With r²SCAN+rVV10, we obtain for AlBSe3 [Cc] a unit cell volume of 401.8 Å³ and a number of formula units Z of 4.
Calculations on Fr3KBr2Cl2 [Cmmm, #65] with PET-MAD-S 1.6+D3(BJ) (machine-learned potential) yield a cell volume V (Z = 2) of 697.3 Å³.
With r2SCAN, we obtain for LiNi2H3 [Immm, #71] a unit cell volume of 76.92 Å³ and a number of formula units Z of 2.
Calculations on AgGaO2 [I-42d, #122] with r²SCANh yield a volume of the conventional unit cell of 215.4 Å³ and a number of atoms in the cell of 16.
With r²SCAN+rVV10, we obtain for Ag4SnSe5 [P-1, #2] a volume of the unit cell (20 atoms) of 482.2 Å³.
Calculations on ScCu2Ga3 [P6/mmm, #191] with MS-B86bl yield a unit cell volume (Z = 1) of 93.50 Å³ and a volume per atom of 15.58 Å³.
Calculations on C5H7S2Cl [C2/c, #15] with r²SCAN+D4 yield a volume of the unit cell (Z = 4) of 742.2 Å³.
Calculations on MgO [Fm-3m, #225] with MACE-MPA-0 (machine-learned potential) yield a volume of the conventional unit cell of 77.12 Å³, a number of formula units Z of 4 and a volume per atom of 9.640 Å³.
With r2SCAN, we obtain for SrB2S4 [P21/c] a cell volume of 532.0 Å³ and a number of formula units Z of 4.
Calculations on MnFe6Ge6 [P6/mmm, #191] with r2SCAN yield a unit cell volume of 176.7 Å³, a number of atoms in the cell of 13 and a volume per atom of 13.59 Å³.
Calculations on YbFe5P3 [Pnma] with r2SCAN yield a cell volume V (Z = 4) of 474.1 Å³ and a volume per atom of 13.17 Å³.
Calculations on Au2Ag3 [Immm, #71] with EAM (force field) yield a unit cell volume of 167.8 Å³ and a number of formula units Z of 2.
With LDA, we obtain for NaAsF6 [Fm-3m, #225] a unit cell volume (Z = 4) of 490.7 Å³ and a volume per atom of 15.34 Å³.
Calculations on beta-O with CHGNet 0.3.0+D3(BJ) (machine-learned potential) (remark: doubtful: it relaxed to a cell whose proportions differ from the given one's by over 8%) yield a cell volume (hexagonal axes, 6 atoms) of 126.0 Å³ and a volume per atom of 21.01 Å³.
Calculations on c-Zr3N4 [I-43d, #220] with PBE yield a unit cell volume of 312.2 Å³, a number of atoms in the cell of 28 and a volume per atom of 11.15 Å³.
With r²SCAN+rVV10, we obtain for MoS2 [P-6m2, #187] a conventional cell volume of 59.31 Å³, a number of atoms in the cell of 3 and a volume per atom of 19.77 Å³.